{"compound": "InGa3P3As", "space_group": "Amm2", "method": "GFN1-xTB (tight binding)", "unit cell volume (16 atoms) [Å³]": 374.0}
{"compound": "B4NPAs2", "space_group": "P-4m2, #115", "method": "PBEsol", "unit cell volume [Å³]": 88.11, "number of formula units Z": 1}
{"compound": "Ca2SeF2", "space_group": "I4/mmm, #139", "method": "PBEsol", "remark": "doubtful: it relaxed to a cell whose proportions differ from the given one's by over 8%", "unit cell volume [Å³]": 171.2, "number of formula units Z": 2}
{"compound": "Li3SbNi2O6", "space_group": "C2/m, #12", "method": "PBEsol", "unit cell volume (Z = 2) [Å³]": 222.1}
{"compound": "TeO3", "space_group": "R-3c", "method": "r2SCAN+rVV10", "unit cell volume (hexagonal axes) [Å³]": 272.4, "number of atoms in the cell": 24}
{"compound": "ScMn6Si6", "space_group": "P6/mmm, #191", "method": "r2SCAN", "unit cell volume (13 atoms) [Å³]": 168.7}
{"compound": "Hf5Al3", "space_group": "P6_3/mcm, #193", "method": "r2SCAN+rVV10", "unit cell volume (Z = 2) [Å³]": 319.2, "volume per atom [Å³]": 19.95}
{"compound": "Ca2IrZn", "space_group": "R3m, #160", "method": "r2SCAN+rVV10", "unit cell volume (hexagonal axes) [Å³]": 330.1, "number of atoms in the cell": 12}
{"compound": "SrPt2PbGe", "space_group": "P4/nmm, #129", "method": "r2SCAN", "unit cell volume [Å³]": 221.9, "number of atoms in the cell": 10}
{"compound": "ordered In0.25Ga0.75N", "space_group": "P3m1, #156", "method": "vdW-DF3-opt1", "unit cell volume (8 atoms) [Å³]": 99.54, "volume per atom [Å³]": 12.44}
{"compound": "LiEuN", "space_group": "P4_2/mmc, #131", "method": "r2SCAN", "unit cell volume (Z = 2) [Å³]": 98.64}
{"compound": "Zr2GeSiO8", "space_group": "I-4, #82", "method": "rigid-ion Morse (force field)", "unit cell volume [Å³]": 246.0, "number of formula units Z": 2}
{"compound": "Mg2Zn4SeTe5", "space_group": "P3m1", "method": "PET-OMAD-S (machine-learned potential)", "unit cell volume (12 atoms) [Å³]": 343.9, "volume per atom [Å³]": 28.66}
{"compound": "YZrPd6", "space_group": "P4/mmm, #123", "method": "r2SCAN", "unit cell volume (Z = 1) [Å³]": 132.3}
{"compound": "SrSnN2", "space_group": "I-42d", "method": "PBEsol", "unit cell volume (16 atoms) [Å³]": 268.2}
{"compound": "Sc4RuZn", "space_group": "P4/mmm", "method": "SevenNet-0 (machine-learned potential)", "remark": "doubtful: it relaxed to a cell whose proportions differ from the given one's by over 8%", "unit cell volume [Å³]": 119.1, "number of atoms in the cell": 6, "volume per atom [Å³]": 19.85}
{"compound": "YRu3AlSn", "space_group": "P6_3/mmc, #194", "method": "PBEsol", "unit cell volume [Å³]": 214.3, "number of atoms in the cell": 12, "volume per atom [Å³]": 17.86}
{"compound": "NpZn3As3", "space_group": "R-3, #148", "method": "r2SCAN", "unit cell volume (hexagonal axes) [Å³]": 919.8, "number of formula units Z": 6}
{"compound": "TmOI", "space_group": "P4/nmm, #129", "method": "r2SCAN+D4", "unit cell volume [Å³]": 138.0, "number of atoms in the cell": 6}
{"compound": "Zr4InB2Se", "space_group": "P-6m2, #187", "method": "vdW-DF3-opt1", "unit cell volume (8 atoms) [Å³]": 146.2}
{"compound": "TiReO4", "space_group": "C2/m, #12", "method": "r2SCAN", "unit cell volume [Å³]": 255.4, "number of atoms in the cell": 24}
{"compound": "Hf3Zr3P2As2", "space_group": "Cm, #8", "method": "r2SCAN", "unit cell volume [Å³]": 396.6, "number of atoms in the cell": 20}
{"compound": "ordered Cd0.5Zn0.5Se", "space_group": "P3m1, #156", "method": "SevenNet-l3i5+D3(BJ) (machine-learned potential)", "unit cell volume [Å³]": 102.8, "number of atoms in the cell": 4}
{"compound": "YSc2Sb3", "space_group": "I4/mmm", "method": "r2SCAN+rVV10", "unit cell volume [Å³]": 320.4, "number of atoms in the cell": 12}
{"compound": "AlB2", "space_group": "P6/mmm, #191", "method": "PBEsol", "unit cell volume [Å³]": 25.38, "number of formula units Z": 1}
{"compound": "Nb2Ni", "space_group": "P4/nmm, #129", "method": "MACE-MPA-0 (machine-learned potential)", "unit cell volume (6 atoms) [Å³]": 94.78}
{"compound": "NaPt2Te3", "space_group": "R-3m, #166", "method": "PET-OMAD-S+D3(BJ) (machine-learned potential)", "remark": "doubtful: it relaxed to a cell whose proportions differ from the given one's by over 8%", "unit cell volume (hexagonal axes) [Å³]": 887.2, "number of formula units Z": 6}
{"compound": "LiNbF3", "space_group": "P63/mmc", "method": "PBEsol", "unit cell volume [Å³]": 173.8, "number of formula units Z": 2, "volume per atom [Å³]": 17.38}
{"compound": "InGaAl4P2As4", "space_group": "C2/m, #12", "method": "MACE-MPA-0 (machine-learned potential)", "unit cell volume (Z = 2) [Å³]": 445.3}
{"compound": "Ti5IrGa2", "space_group": "I4/mmm, #139", "method": "MACE-MPA-0 (machine-learned potential)", "unit cell volume [Å³]": 253.7, "number of atoms in the cell": 16, "volume per atom [Å³]": 15.86}
{"compound": "TaNbWMo3", "space_group": "Pm", "method": "SG4", "unit cell volume [Å³]": 96.46, "number of formula units Z": 1}
{"compound": "SrCo5P2", "space_group": "Immm, #71", "method": "PBEsol", "unit cell volume (Z = 2) [Å³]": 203.3}